chlorosodalite (Al3ClNa4O12Si3) was studied in r2SCAN, where its CBM effective mass equals 0.51 mₑ.

In2TeSe4 (I4/m) (at 600 K) was studied in r2SCAN+rVV10, where its a-axis phonon thermal conductivity κ_ph equals 1.4 W m-1 K-1, its phonon thermal conductivity along b equals 1.4 W m-1 K-1 and its lattice thermal conductivity κ_l in the c direction equals 1.9 W m-1 K-1.